DFT-PBE predicts that simple cubic Bi has a volume of the conventional unit cell (1 atom) of 35.18 Å³.
PET-OMat-S (machine-learned potential) gives Ru₃Ga₂Al [Cmmm] a volume of the conventional unit cell (Z = 2) of 165.4 Å³.
r2SCAN+rVV10 gives MnNi₂Bi [C2/m] a volume of the conventional unit cell (Z = 40) of 2806 Å³ and a volume per atom of 17.54 Å³.
DFT-r2SCAN predicts that Hf₂V₂GeSi [P4mm] has a volume of the conventional unit cell of 96.68 Å³, a number of formula units Z of 1 and a volume per atom of 16.11 Å³.
r2SCAN+rVV10 predicts that TlCdI3 [Pnma] has a volume of the conventional unit cell (20 atoms) of 719.2 Å³.
DFT-r2SCAN gives InB3N4 [P-43m] a volume of the conventional unit cell (Z = 1) of 64.56 Å³.
DFT-PBEsol gives tetragonal Ag₂CdI₄ [I4̄2m] a volume of the conventional unit cell of 505.9 Å³ and a number of atoms in the cell of 14.
PET-MAD-S 1.6 (machine-learned potential) gives GaAlO₃ [R3̄] a volume of the conventional unit cell (hexagonal axes) of 272.5 Å³, a number of atoms in the cell of 30 and a volume per atom of 9.082 Å³.
DFT-HSE06 gives ZnGa2GeN4 [P1] a volume of the conventional unit cell (16 atoms) of 182.1 Å³ and a volume per atom of 11.38 Å³.
optB88-vdW gives cervantite (SbO₂) a volume of the conventional unit cell (24 atoms) of 321.1 Å³ and a volume per atom of 13.38 Å³.
DFT-r2SCAN gives Nb₆PtGe [Pm3̄] a volume of the conventional unit cell of 137.5 Å³ and a number of formula units Z of 1.
DFT-PBEsol predicts that Ru₄RhNi [P3m1] has a volume of the conventional unit cell (6 atoms) of 77.74 Å³ and a volume per atom of 12.96 Å³.
DFT-PBE predicts that PtS [P42/mmc] has a volume of the conventional unit cell (4 atoms) of 76.05 Å³.
DFT (LDA) gives ReCrB₂ [Amm2] a volume of the conventional unit cell (Z = 2) of 71.08 Å³.
r2SCAN+rVV10 predicts that RbAgCdS₂ [P2₁/c] has a volume of the conventional unit cell of 975.2 Å³ and a number of formula units Z of 8.
DFT-PBEsol gives NbMoO₅ [Amm2] a volume of the conventional unit cell (14 atoms) of 187.2 Å³.
DFT-r2SCAN predicts that Na₉Li₁₆Lu₆Ir₅ [P4/mmm] has a volume of the conventional unit cell of 860.8 Å³ and a number of formula units Z of 1.
SevenNet-l3i5 (machine-learned potential) gives ScB4N5 [I-4m2] a volume of the conventional unit cell (20 atoms) of 144.3 Å³.
PET-OMat-S (machine-learned potential) gives Cu2InGaSeS3 [Cm] a volume of the conventional unit cell of 338.8 Å³, a number of formula units Z of 2 and a volume per atom of 21.18 Å³.
MACE-MPA-0 (machine-learned potential) gives YCo2Ge2 [I4/mmm] a volume of the conventional unit cell of 159.7 Å³, a number of atoms in the cell of 10 and a volume per atom of 15.97 Å³.
r2SCAN+U predicts that Ca₃VO₄ [Pm3̄m] has a volume of the conventional unit cell (Z = 1) of 102.7 Å³ and a volume per atom of 12.84 Å³.
PET-OMAD-S (machine-learned potential) gives HfTiWN₃ [P3m1] a volume of the conventional unit cell of 61.38 Å³ and a number of formula units Z of 1.
DFT-PBEsol gives Ga₃AlN₄ [P3m1] a volume of the conventional unit cell (8 atoms) of 89.12 Å³.
MACE-MPA-0 (machine-learned potential) gives Zr₂Pd₃Ag [P4mm] a volume of the conventional unit cell of 109.0 Å³ and a number of atoms in the cell of 6.
PET-OMat-S (machine-learned potential) gives La3LuIn4 [P4/mmm] a volume of the conventional unit cell of 236.5 Å³ and a number of atoms in the cell of 8.
DFT-r2SCAN predicts that Sc₂CdGa [Fm3̄m] has a volume of the conventional unit cell (16 atoms) of 322.9 Å³.
DFT-PBEsol predicts that SrCaLa4O8 [Amm2] has a volume of the conventional unit cell of 465.2 Å³ and a number of formula units Z of 2.
DFT (LDA) gives SrSbAsO₆ [P312] a volume of the conventional unit cell of 118.5 Å³ and a number of formula units Z of 1.
MACE-MPA-0 (machine-learned potential) gives L12 MnPt3 [Pm-3m] a volume of the conventional unit cell of 60.66 Å³ and a number of formula units Z of 1.
HSEsol predicts that Sr₁₆Zn₇PbP₁₆ [P1] has a volume of the conventional unit cell of 1021 Å³ and a number of formula units Z of 1.
MACE-MPA-0 (machine-learned potential) gives LaAu₂Pb₂ [I4/mmm] (remark: doubtful: it relaxed to a cell whose proportions differ from the given one's by over 8%) a volume of the conventional unit cell (10 atoms) of 269.9 Å³.
SevenNet-l3i5 (machine-learned potential) predicts that cubic perovskite NaTaO₃ has a volume of the conventional unit cell (Z = 1) of 63.19 Å³ and a volume per atom of 12.64 Å³.